Computed values

When AlZnP2N5 (space group Cm, no. 8) (temperature: 300, grain: 20) is calculated with r2SCAN, the lattice thermal conductivity along c at 300 K by the Boltzmann equation in r2SCAN is 34.35 W/(m K).

When Ba2VN3 (space group Cmce) is calculated with r2SCAN with HSE06 band edges, the p type limit above valence band is 0.37 eV and the n type limit below conduction band is -0.63 eV.

When Sc$_3$Cu$_4$Sn$_2$ (space group P$\bar{6}$2m) is calculated with r2SCAN, the interband ε2 (3 eV) is 11 and the interband ε2 (5 eV) is 9.8.

We ran PBEsol on Mg3ZnAl (space group C2/m) and found that its volume is 19.8 Å³ per atom.

When a (001)-oriented surface of BaV$_2$(P$_2$O$_7$)$_2$ (space group P$\bar{1}$) (outermost layer O, subsurface PO, from the bulk band edges) is calculated with HSE06, the surface ionization energy is 8.89 eV.

When monolayer SnS stacked on monolayer Sb$_2$Te$_3$ is calculated with r2SCAN+rVV10, the binding energy is 18.7 meV/Å², the spacing is 3.37 Å and the interface dipole is -0.0650 eV.

We ran r2SCAN+rVV10 on C$_{14}$H$_{12}$F$_2$MnO$_6$ (space group P2$_1$/c) and found that its field gradient Vzz (Mn) is -1.55 ×10²¹ V/m², its field gradient's asymmetry (Mn) is 0.63, its quadrupole coupling size (Mn) is 12.4 MHz, its highest NQR line (Mn) is 3.48 MHz, its field gradient Vzz (F) is 27.0 ×10²¹ V/m² and its field gradient's asymmetry (F) is 0.20.

When Tl4CrI6 (space group Cccm) is calculated with r2SCAN+U+rVV10 shifted to the HSE06 gap, the computed onset above band gap is 0.81 eV, the onset of direct absorption at 10 per μm is 4.37 eV, the direct absorption at 589 nm is 0.00 per μm and the efficiency of an ideal solar cell 0.5 μm thick by direct absorption is 3.1 %.

When C$_5$H$_5$AlBr$_3$N (space group P2$_1$/c) is calculated with r2SCAN+rVV10 shifted to the HSE06 gap, the refractive index at long wavelengths is 1.72, the electronic permittivity is 2.97, the refractive index at 589 nm is 1.76, the birefringence at long wavelengths is 0.173, the birefringence at 589 nm is 0.191 and the Abbe number is 31.

When Mg$_3$Ni$_6$Ga$_2$ (space group Im$\bar{3}$m) is calculated with r2SCAN, the unscreened plasma energy of free electrons is 3.78 eV, the lowest plasmon is 14.67 eV, the plasmonic quality −ε1/ε2 at 633 nm is 0.41, the sunlight absorbed by an opaque piece is 36 %, the daylight through a 10 nm film is 25 % and the mean interband ε2 from 800 to 2500 nm is 43.

When InGaGeS (space group I2$_1$2$_1$2$_1$) is calculated with r2SCAN, the volume is 24.8 Å³ per atom.

When YPt$_3$Cu$_2$ (space group P6/mmm) is calculated with r2SCAN, the unscreened plasma energy of free electrons is 4.46 eV, the least unscreened plasma energy over polarisations is 4.12 eV, the plasmonic quality −ε1/ε2 at 633 nm is 0.19, the sunlight absorbed by an opaque piece is 37 %, the daylight through a 10 nm film is 20 % and the width of hyperbolic range is 0.00 eV.

We ran r2SCAN on Rh$_2$CoAl$_3$ (space group P4/mmm) and found that its lowest optical phonon at the zone centre (negative if imaginary) is 127.5 cm⁻¹.

When Ag$_3$AsSe$_4$ (space group Pmn2$_1$) is calculated with r2SCAN (remark: doubtful), the hole mass (harmonic mean over directions) is 1.599 m_e.

We ran r2SCAN+rVV10 on K$_3$CeSm$_3$S$_8$ (space group R$\bar{3}$m) and found that its nearest neighbours (Ce–S) is 2.74 Å, its nearest neighbours (Sm–S) is 2.81 Å and its nearest neighbours (K–S) is 3.19 Å.

We ran r2SCAN on a neutral V vacancy in AlB2-type VB2 (space group P6/mmm) (V-rich) and found that its unrelaxed formation energy is 2.28 eV and its change of net moment is 0.0 μB.